Computed values

Crystal; Symmetry; Method; Result
V₂CoNiSi₈; R3m, #160; PET-MAD-S 1.6 (machine-learned potential); "cell volume (hexagonal axes) 497.3 Å³; number of atoms in the cell 36"
TiGe; F-43m; PBEsol; cell volume (8 atoms) 191.3 Å³
Ru₆GeSi₂; P-62m, #189; WC; "cell volume 123.6 Å³; number of atoms in the cell 9"
TiO(SeO₃); P-1, #2; r²SCAN; "cell volume 160.9 Å³; number of formula units Z 2"